Simulation summary

1. SrNi2V2O8 (space group I41cd), (110) surface: r2SCAN+U surface energy 1.24 J/m²
2. monoclinic barium lanthanum oxide Ba$_3$LaO$_4$(010) (space group C2/m), 9.4 Å thick film: LDA (remark: doubtful: it includes the strain energy of another functional's geometry) surface energy 0.98 J/m²
3. trigonal copper zirconium sulfide CuZrS$_2$(01-12) (space group P3m1): r²SCAN surface energy 0.42 J/m²
4. tetragonal Ag$_2$BGaO$_4$(100) (space group I-4), 7.3 Å thick film: GGA-PBEsol surface energy 1.17 J/m²
5. rhombohedral intermetallic Sc$_4$Ru$_3$Al(10-11) (space group R-3m), top layer half a layer of Al, then Sc: r²SCAN surface energy 1.72 J/m²
6. Y17Bi6SbO36 (space group P1), (11-1) surface: r²SCAN surface energy 0.95 J/m²
7. Na2SrCoO4 (space group I-4), (100) surface, 8.5 Å film: PET-OMat-S+D3(BJ) (machine-learned potential) surface energy 0.97 J/m²
8. cubic cesium lanthanum titanium oxide CsLaTi$_2$O$_6$(110) (space group Pm-3m): r2SCAN+rVV10 surface energy 1.07 J/m²
9. hexagonal intermetallic Pd$_3$Ni(0001) (space group P6$_3$/mmc), 8.8 Å thick film: PET-OMat-S (machine-learned potential) surface energy 1.33 J/m²
10. monoclinic Cu$_2$In$_2$SSe$_3$(001) (space group C2): r²SCAN surface energy 0.45 J/m²
11. trigonal HgO$_6$Sb$_2$(0001) (space group P-31m): r2SCAN+rVV10 (remark: may be polar) surface energy 1.48 J/m²
12. cubic titanium zinc nitride Ti$_4$Zn$_2$N(331) (space group Fd-3m): r2SCAN+rVV10 surface energy 2.43 J/m²
13. monoclinic intermetallic TaNb$_2$W$_8$(001) (space group C2/m), 6.9 Å thick film: HSE (remark: doubtful: it includes the strain energy of another functional's geometry) surface energy 3.84 J/m²
14. Cs2CdGeTe4 (space group C2), (010) surface: r2SCAN+rVV10 surface energy 0.17 J/m²
15. orthorhombic thallium lead indium selenide TlPb$_2$InSe$_4$(021) (space group Cmmm): r²SCAN surface energy 0.21 J/m²
16. rhombohedral mercury zinc selenide Hg$_4$ZnSe$_5$(11-26) (space group R3m): r²SCAN surface energy 0.27 J/m²
17. orthorhombic barium indium telluride BaIn$_2$Te$_4$(011) (space group Cccm): r2SCAN+rVV10 surface energy 0.31 J/m²
18. hexagonal intermetallic CoOs$_3$(10-10) (space group P-6m2): r²SCAN surface energy 3.13 J/m²
19. rhombohedral lithium manganese vanadium oxide Li$_2$MnV$_3$O$_8$(0001) (space group R3): r²SCAN (remark: may be polar) surface energy 0.83 J/m²
20. orthorhombic potassium tantalum tungsten oxide KTaWO$_6$(001) (space group Ima2): r²SCAN surface energy 0.68 J/m²
21. monoclinic strontium phosphide SrP$_7$(10-1) (space group P2$_1$/c), top layer Sr, then P: r²SCAN surface energy 0.67 J/m²
22. trigonal vanadium molybdenum chromium nitride VMo$_2$CrN$_4$(11-20) (space group P3m1), 4.2 Å thick film: HSE (remark: doubtful: it includes the strain energy of another functional's geometry) surface energy 2.93 J/m²
23. orthorhombic technetium phosphide TcP(210) (space group Pnma): r²SCAN surface energy 1.70 J/m²
24. hexagonal sodium radium phosphide NaRaP(10-11) (space group P6$_3$/mmc): r²SCAN (remark: perhaps lowered by a distortion) surface energy 0.49 J/m²